r2SCAN+D4 predicts that (H3O)SiH3F2 (P1, triclinic) has a conventional cell volume of 209.0 Å³ and a number of atoms in the cell of 20.